Compound, Symmetry, Method, Result
C14H18N2Ni2O14, "P-1, No. 2", r2SCAN+U+rVV10, mean atoms-in-molecules (AIM) basin volume for N 12.5 Å3; mean atoms-in-molecules (AIM) basin volume for H 3.2 Å3; mean atoms-in-molecules (AIM) basin volume for Ni 9.2 Å3; mean atoms-in-molecules (AIM) basin volume for C 8.4 Å3; mean atoms-in-molecules (AIM) basin volume for O 16.3 Å3
actinium beryllium zirconium nitride (AcBeZrN3), "P21/m, No. 11", r²SCAN, mean atoms-in-molecules (AIM) basin volume for Be 1.6 Å3; mean atoms-in-molecules (AIM) basin volume for Ac 21.7 Å3; mean atoms-in-molecules (AIM) basin volume for Zr 10.9 Å3; mean atoms-in-molecules (AIM) basin volume for N 16.0 Å3
Mg8B5N10I, "Imma, No. 74", r²SCAN, mean atoms-in-molecules (AIM) basin volume for Mg 5.7 Å3; mean atoms-in-molecules (AIM) basin volume for B 3.3 Å3; mean atoms-in-molecules (AIM) basin volume for N 23.9 Å3; mean atoms-in-molecules (AIM) basin volume for I 52.4 Å3
SrLa5Mg6 intermetallic, "Immm, No. 71", r²SCAN, mean atoms-in-molecules (AIM) basin volume for Sr 23.6 Å3; mean atoms-in-molecules (AIM) basin volume for La 33.8 Å3; mean atoms-in-molecules (AIM) basin volume for Mg 32.5 Å3
yttrium oxyselenide (Y2O2Se), "P63/mmc, No. 194", r²SCAN, mean atoms-in-molecules (AIM) basin volume for Y 13.3 Å3; mean atoms-in-molecules (AIM) basin volume for O 14.9 Å3; mean atoms-in-molecules (AIM) basin volume for Se 30.5 Å3
PbMn(SO4)2, P43212, r2SCAN+U, mean atoms-in-molecules (AIM) basin volume for Pb 20.8 Å3; mean atoms-in-molecules (AIM) basin volume for Mn 10.5 Å3; mean atoms-in-molecules (AIM) basin volume for S 3.5 Å3; mean atoms-in-molecules (AIM) basin volume for O 15.0 Å3
C28H24Co2N6O12, P-1, r2SCAN+rVV10, mean atoms-in-molecules (AIM) basin volume for N 12.9 Å3; mean atoms-in-molecules (AIM) basin volume for H 4.5 Å3; mean atoms-in-molecules (AIM) basin volume for Co 10.9 Å3; mean atoms-in-molecules (AIM) basin volume for C 8.9 Å3; mean atoms-in-molecules (AIM) basin volume for O 16.9 Å3
Ta5Nb5Mo2 intermetallic, "C2/m, No. 12", r²SCAN, mean atoms-in-molecules (AIM) basin volume for Ta 18.0 Å3; mean atoms-in-molecules (AIM) basin volume for Nb 16.7 Å3; mean atoms-in-molecules (AIM) basin volume for Mo 18.7 Å3
Sr2Rh6P5, I4/mmm, r²SCAN, mean atoms-in-molecules (AIM) basin volume for Sr 18.5 Å3; mean atoms-in-molecules (AIM) basin volume for Rh 16.4 Å3; mean atoms-in-molecules (AIM) basin volume for P 18.1 Å3
C12H26S2, P-1, r2SCAN+rVV10, mean atoms-in-molecules (AIM) basin volume for C 8.1 Å3; mean atoms-in-molecules (AIM) basin volume for H 6.4 Å3; mean atoms-in-molecules (AIM) basin volume for S 26.6 Å3
Y2CoPt intermetallic, "Pmc21, No. 26", r²SCAN, mean atoms-in-molecules (AIM) basin volume for Y 16.5 Å3; mean atoms-in-molecules (AIM) basin volume for Co 23.6 Å3; mean atoms-in-molecules (AIM) basin volume for Pt 30.6 Å3
LaAg2Al5 intermetallic, "Immm, No. 71", r²SCAN, mean atoms-in-molecules (AIM) basin volume for La 23.6 Å3; mean atoms-in-molecules (AIM) basin volume for Ag 28.9 Å3; mean atoms-in-molecules (AIM) basin volume for Al 15.0 Å3
lanthanum manganese copper germanide (La2Mn3CuGe4), "P-4m2, No. 115", r²SCAN, mean atoms-in-molecules (AIM) basin volume for La 22.2 Å3; mean atoms-in-molecules (AIM) basin volume for Mn 14.5 Å3; mean atoms-in-molecules (AIM) basin volume for Cu 15.2 Å3; mean atoms-in-molecules (AIM) basin volume for Ge 22.6 Å3
Sc4Co2NiIr, R-3m, r²SCAN, mean atoms-in-molecules (AIM) basin volume for Sc 10.4 Å3; mean atoms-in-molecules (AIM) basin volume for Co 19.0 Å3; mean atoms-in-molecules (AIM) basin volume for Ni 21.1 Å3; mean atoms-in-molecules (AIM) basin volume for Ir 27.0 Å3
TaFe5Al4 intermetallic, "P4/mmm, No. 123", r²SCAN, mean atoms-in-molecules (AIM) basin volume for Ta 13.9 Å3; mean atoms-in-molecules (AIM) basin volume for Fe 16.9 Å3; mean atoms-in-molecules (AIM) basin volume for Al 7.3 Å3
CrRuPt2 intermetallic, "P4/mmm, No. 123", r²SCAN, mean atoms-in-molecules (AIM) basin volume for Cr 9.4 Å3; mean atoms-in-molecules (AIM) basin volume for Ru 14.3 Å3; mean atoms-in-molecules (AIM) basin volume for Pt 16.7 Å3
potassium strontium plutonium bromide (KSrPuBr6), "P-31c, No. 163", r2SCAN+U, mean atoms-in-molecules (AIM) basin volume for K 23.5 Å3; mean atoms-in-molecules (AIM) basin volume for Sr 19.8 Å3; mean atoms-in-molecules (AIM) basin volume for Pu 21.6 Å3; mean atoms-in-molecules (AIM) basin volume for Br 46.0 Å3
LaVN2, C2, r²SCAN, mean atoms-in-molecules (AIM) basin volume for La 20.5 Å3; mean atoms-in-molecules (AIM) basin volume for V 11.0 Å3; mean atoms-in-molecules (AIM) basin volume for N 14.4 Å3
titanium platinum tin germanide (Ti2Pt2SnGe), "Pm, No. 6", r²SCAN, mean atoms-in-molecules (AIM) basin volume for Ti 10.7 Å3; mean atoms-in-molecules (AIM) basin volume for Pt 25.6 Å3; mean atoms-in-molecules (AIM) basin volume for Sn 21.1 Å3; mean atoms-in-molecules (AIM) basin volume for Ge 18.2 Å3
CsPuH2Cl8, "P-1, No. 2", r2SCAN+rVV10, mean atoms-in-molecules (AIM) basin volume for Cs 37.0 Å3; mean atoms-in-molecules (AIM) basin volume for Pu 16.5 Å3; mean atoms-in-molecules (AIM) basin volume for H 4.0 Å3; mean atoms-in-molecules (AIM) basin volume for Cl 31.6 Å3
calcium palladium germanide (Ca2PdGe), "P21/m, No. 11", r²SCAN, mean atoms-in-molecules (AIM) basin volume for Ca 15.6 Å3; mean atoms-in-molecules (AIM) basin volume for Pd 33.1 Å3; mean atoms-in-molecules (AIM) basin volume for Ge 35.3 Å3
Pt3Zn4, R-3m, r²SCAN, mean atoms-in-molecules (AIM) basin volume for Pt 19.8 Å3; mean atoms-in-molecules (AIM) basin volume for Zn 12.0 Å3
yttrium cobalt nickel phosphide (Y2CoNi3P4), "P-4m2, No. 115", r²SCAN, mean atoms-in-molecules (AIM) basin volume for Y 13.9 Å3; mean atoms-in-molecules (AIM) basin volume for Co 12.1 Å3; mean atoms-in-molecules (AIM) basin volume for Ni 11.9 Å3; mean atoms-in-molecules (AIM) basin volume for P 16.5 Å3
Pd4Au3Ga, I4/mmm, r²SCAN, mean atoms-in-molecules (AIM) basin volume for Pd 15.4 Å3; mean atoms-in-molecules (AIM) basin volume for Au 17.5 Å3; mean atoms-in-molecules (AIM) basin volume for Ga 12.0 Å3